{"formula": "CrRh3", "sg": "P6_3/mmc, no. 194", "xc": "r²SCAN", "heat of formation [eV atom⁻¹]": -0.1}
{"formula": "graphite/1L-GaS junction", "xc": "r²SCAN+rVV10", "work of adhesion W_adh for rigid separation [J/m^2]": 0.285, "monolayer–substrate separation [Å]": 3.41, "contact work function [eV]": 4.34, "change in vacuum level upon adsorption of the 2D material [eV]": 0.201}
{"formula": "AgZnGaS3", "sg": "Cm, no. 8", "case": "biaxial ε∥ = -1%, (001) plane", "xc": "PET-OMAD-S (machine-learned potential)", "volume per atom [Å3/atom]": 20}
{"formula": "MgNi7Sb2", "sg": "I4/mmm", "xc": "r²SCAN", "heat of formation [eV atom⁻¹]": 0.0}
{"formula": "CuGaSn", "sg": "F-43m, no. 216", "xc": "PET-OMAD-S (machine-learned potential)", "G_VRH [GPa]": 15.45, "modulus of elasticity (Hill average) [GPa]": 43.29, "C11 [GPa]": 103.3, "C12 [GPa]": 57.80, "C44 [GPa]": 11.86, "Poisson's ratio (Voigt–Reuss–Hill average)": 0.401}
{"formula": "Rh2AuAl", "sg": "P4/mmm, no. 123", "xc": "r²SCAN", "CIELAB lightness L*": 80, "color coordinate a*": 0.00, "colour coordinate b*": -2, "colour coordinate C* (CIELAB)": 2}
{"formula": "BaHf0.75Ti0.25O3/SrSnO3 heterostructure (substrate: BaHf0.75Ti0.25O3(001))", "xc": "a dielectric-dependent hybrid+SOC", "ΔEv (first layer relative to the second layer) [eV]": 0.379, "calculated band gap of the first layer [eV]": 4.409, "calculated band gap of the second layer [eV]": 3.925}
{"formula": "Ba2Fe2AlF11", "sg": "P3_2, no. 145", "xc": "r²SCAN+U", "ΔE_hull [meV atom⁻¹]": 27, "calculated density [g cm⁻³]": 4.67}
{"formula": "Co3Ni4", "sg": "C2/m", "xc": "r²SCAN", "mean Co-site bond distance (CN = 12) [Å]": 2.468}
{"formula": "MnNiZn2", "sg": "Fm-3m, no. 225", "xc": "r²SCAN+SOC", "orbital moment of Mn for a-axis magnetisation [Bohr magnetons]": 0.007, "orbital moment of Ni for a-axis magnetisation [Bohr magnetons]": 0.015}
{"formula": "Sr3As4", "sg": "Fdd2, no. 43", "case": "Ge at the As position (Ge_As), 16b site (0.09, 0.5, 0.0), under growth conditions most favorable to the defect", "xc": "r²SCAN+rVV10 with HSE06 band edges", "formation energy at the VBM for charge state +1 [eV]": 0.88, "formation energy at the VBM for charge state 0 [eV]": 0.98, "formation energy at the VBM for charge state -1 [eV]": 1.59}
{"formula": "Hf2V3Si", "sg": "P6_3/mmc, no. 194", "xc": "r²SCAN", "heat of formation [eV atom⁻¹]": -0.3}
{"formula": "CoPt7", "sg": "Fm-3m, no. 225", "xc": "EAM (force field)", "lowest Γ-point phonon frequency excluding acoustic modes (imaginary reported as negative) [cm^-1]": 70.05}
{"formula": "Sc2O3", "sg": "Pna21", "measured": "Sc2O3 (Ia-3): band gap = 5.9 eV (single crystal); Sc2O3 (cubic, Ia-3): band gap = 6.0 eV", "xc": "HSE06", "calculated smallest valence-to-conduction band separation at the same k-point [eV]": 6.04, "calculated E_gap with SO coupling [eV]": 5.99}
{"formula": "CuInSiS4", "sg": "I-4, no. 82", "case": "at a temperature of 600 K", "xc": "r²SCAN", "lattice contribution to the thermal conductivity [W m⁻¹ K⁻¹]": 3.3, "κL (isotopically pure) [W m⁻¹ K⁻¹]": 3.4, "phonon thermal conductivity for a grain size of 100 nm [W m⁻¹ K⁻¹]": 1.9, "thermal diffusivity due to phonons [mm²/s]": 1.8, "isochoric volumetric heat capacity [MJ/(m³ K)]": 1.83, "specific-heat-weighted anharmonic phonon linewidth in percent of frequency": 6.4}
{"formula": "Zr2FeGa8", "sg": "P4/mmm", "xc": "r²SCAN", "maximum integrated spin magnetization within an atomic sphere [Bohr magnetons]": 1.58}
{"formula": "Sc2AlMoO6", "sg": "R3, no. 146", "case": "at a temperature of 600 K", "xc": "r²SCAN+U", "cubic force at classical thermal amplitudes (% of harmonic)": 19, "four-phonon scattering as a percentage of all scattering of heat-carrying phonons": 5, "wave-like tunneling share of κL in percent": 10}
{"formula": "SrHgO2", "sg": "R-3m, no. 166", "xc": "r²SCAN", "bulk modulus B [GPa]": 63}
{"formula": "Ruddlesden-Popper strontium orthostannate", "sg": "I4/mmm, no. 139", "case": "hole self-trapping", "xc": "r²SCAN", "trapping energy [eV]": 0.68, "height of the level above the top of the valence band [eV]": 2.03, "distortion energy E_dist [eV]": 1.35, "hopping barrier [eV]": 0.06}
{"formula": "HfZr2S2Se4", "sg": "P3m1", "xc": "MACE-MPA-0+D3(BJ) (machine-learned potential)", "lowest Γ-point phonon frequency excluding acoustic modes (imaginary reported as negative) [cm^-1]": 19.21}
{"formula": "Tl2(SH)Br", "sg": "P2_1/m, no. 11", "xc": "r²SCAN+rVV10 shifted to the HSE06 gap", "refractive index n (λ → ∞)": 2.48, "electronic dielectric constant": 6.16, "index of refraction n for 589 nm light": 2.73, "long-wavelength Δn": 0.170, "birefringence at 589 nm": 0.293, "direct absorption edge (α = 1 μm⁻¹) [eV]": 2.42}
{"formula": "BaIrCuGa", "sg": "R3m, no. 160", "xc": "r²SCAN", "imaginary part of the interband dielectric function at 0.5 eV": 40, "imaginary part of the interband dielectric function at 0.75 eV": 34, "imaginary part of the interband dielectric function at 1 eV": 17, "imaginary part of the interband dielectric function at 1.25 eV": 22, "imaginary part of the interband dielectric function at 1.5 eV": 18, "imaginary part of the interband dielectric function at 2 eV": 13}
{"formula": "Sr2MgSO6", "sg": "Fm-3m, no. 225", "xc": "GGA-PBEsol", "heat of formation [eV atom⁻¹]": -2.3}
{"formula": "Ti6Y2N", "sg": "P-3m1, no. 164", "case": "at p = 4.5 GPa", "xc": "r²SCAN", "near-Fermi-level density of states (DOS, window half-width ≈ 0.2 eV) [states/eV per atom]": 0.936}
{"formula": "Ge4TeSe3", "sg": "P3m1, no. 156", "xc": "r²SCAN", "calculated density [g cm⁻³]": 5.18, "E_compound − E_competing phases [meV atom⁻¹]": 17, "E_coh [eV atom⁻¹]": 3.34}
{"formula": "Ra2CrTaO6", "sg": "Fm-3m, no. 225", "xc": "r²SCAN+SOC", "magnetocrystalline anisotropy energy per unit volume [MJ/m³]": -0.027, "MAE [meV per magnetic atom]": -0.023}
{"formula": "CuTi2S4", "sg": "R-3m", "case": "(0001) surface, ending in half a plane of Ti over Cu and 3 S", "xc": "r²SCAN", "half the trace of the surface stress tensor (tensile positive) [N/m]": -1.0}
{"formula": "In0.3125Al0.3125Ga0.375As/In0.25Ga0.75As on In0.625Ga0.375P(001)", "xc": "HSE06+SOC", "ΔEc (second layer relative to the first layer) [eV]": -0.289, "ΔEv (first layer relative to the second layer) [eV]": -0.144, "calculated band gap of the first layer [eV]": 1.342, "calculated band gap of the second layer [eV]": 0.909}
{"formula": "thallium metaphosphate", "sg": "P2_1/c, no. 14", "case": "CB electrons", "xc": "HSE06+SOC", "Seebeck coefficient at 900 K and a carrier concentration of 1e+18 cm⁻³ [μV K⁻¹]": -620, "Seebeck coefficient at 900 K and a carrier concentration of 1e+19 cm⁻³ [μV K⁻¹]": -422, "Seebeck coefficient at 900 K and a carrier concentration of 1e+20 cm⁻³ [μV K⁻¹]": -227, "Seebeck coefficient at 900 K and a carrier concentration of 1e+21 cm⁻³ [μV K⁻¹]": -69}
{"formula": "TlScTe2", "sg": "R-3m, no. 166", "case": "(10-17) surface plane", "xc": "r²SCAN", "surface energy σ [J/m^2]": 0.3}
{"formula": "SrPt4As6", "sg": "R-3, no. 148", "case": "temperature: 600, bands: hse06, carriers: electrons, doping: 19", "xc": "AMSET without the carriers' screening of phonons (r²SCAN's bands fitted to HSE06's, with spin-orbit coupling)", "Seebeck coefficient calculated with AMSET at 600 K and an electron concentration of 10¹⁹ cm⁻³ [μV K⁻¹]": -392, "AMSET-calculated power factor (PF) at 600 K, maximised over electron concentration [μW/(cm K²)]": 69.4, "AMSET power factor at 600 K and optimal electron doping along the most favourable axis [μW/(cm K²)]": 69.7, "AMSET n-type PF_best/PF_worst at 600 K and the optimal doping for the best axis": 1.0, "peak n-type ZT at 600 K with an assumed lattice thermal conductivity": 1.97}
{"formula": "half-Heusler ZrCoSb", "sg": "F-43m, no. 216", "case": "at a temperature of 600 K", "xc": "r²SCAN", "lattice contribution to the thermal conductivity [W m⁻¹ K⁻¹]": 13, "κL (isotopically pure) [W m⁻¹ K⁻¹]": 13, "phonon thermal conductivity for a grain size of 100 nm [W m⁻¹ K⁻¹]": 9.7, "thermal diffusivity due to phonons [mm²/s]": 5.7, "isochoric volumetric heat capacity [MJ/(m³ K)]": 2.19, "specific-heat-weighted anharmonic phonon linewidth in percent of frequency": 0.96}